Simulation summary

Calculations on orthorhombic CrMnLaSr3O8 (space group Amm2) with r2SCAN+U yield a field gradient Vzz (La) of -11.9 ×10²¹ V/m², a field gradient's asymmetry (La) of 0.02, a quadrupole coupling size (La) of 59.4 MHz, a highest NQR line (La) of 12.7 MHz, a field gradient Vzz (Mn) of 0.70 ×10²¹ V/m² and a field gradient's asymmetry (Mn) of 0.38. Calculations on spinel Cr2ZnS4 (space group Fd-3m) (at T = 600 K) with r2SCAN yield a median free path (heat carriers) of 91 nm, a median speed (heat carriers) of 3.3 km/s and a median lifetime (heat carriers) of 21 ps. With r2SCAN+SOC, we obtain for AgCd2GaTe4 (space group I-42m) (remark: The undoped crystal's own electrons and holes change the coefficient by 10 μV/K or more up to 10¹⁸ per cm³ at 900 K, and the second set's often at heavier doping and lower temperature too. Those values hang on the gap, and on giving electrons and holes the same relaxation time. r2SCAN usually makes a gap too narrow. HSE06 gives these bands a gap of 1.18 eV) a undoped Seebeck coefficient (a, 600 K) of -473 μV/K, a undoped Seebeck coefficient (a, 900 K) of -309 μV/K, a undoped Seebeck coefficient (c, 600 K) of -456 μV/K and a undoped Seebeck coefficient (c, 900 K) of -297 μV/K. With PET-OMat-S (machine-learned potential), we obtain for tetragonal Ru3V2 (space group I4/mmm) a lowest optical phonon at the zone centre (negative if imaginary) of 70.68 cm⁻¹. Calculations on tetragonal CuZr4 (space group I4/m) with r2SCAN yield a unscreened plasma energy of free electrons of 3.55 eV, a least unscreened plasma energy over polarisations of 3.32 eV, a lowest plasmon of 15.60 eV, a plasmonic quality −ε1/ε2 at 633 nm of 0.19, a sunlight absorbed by an opaque piece of 37 % and a daylight through a 10 nm film of 22 %. With r2SCAN, we obtain for hexagonal Y5Si3 (space group P63/mcm) a wavelength (dip in reflectance) of 550 nm and a reflectance (dip in reflectance) of 44 %. With HSE06, we obtain for an In_Sn-Y_Sn pair in α-SnO (space group P4/nmm) a net spin moment (charge 0) of 0 μB. With r2SCAN, we obtain for monoclinic Al8Au3Y3 (space group C2/m) a bulk modulus of 99 GPa. Calculations on Al5P2AsN2 (space group I-4m2) (at 1.5 GPa) with r2SCAN yield a lowest optical phonon at the zone centre (negative if imaginary) of 85.68 cm⁻¹, a mean electronic relative permittivity of 7.106 and a long-wavelength refractive index (mean over directions) of 2.666. Calculations on trigonal CeLaCs2S4 (space group P-3m1) with r2SCAN+rVV10 yield a hole mass (in the ab plane) of 27 m_e. Calculations on C4H14Br2N2NiO6 (space group P21/c) with r2SCAN+U+rVV10 yield a net magnetic moment of 0.07 μB/atom. With r2SCAN+rVV10, we obtain for hexagonal LuTlS2 (space group P63/mmc) a mean Bader basin volume (Tl) of 28.5 Å³, a mean Bader basin volume (Lu) of 13.7 Å³ and a mean Bader basin volume (S) of 27.9 Å³.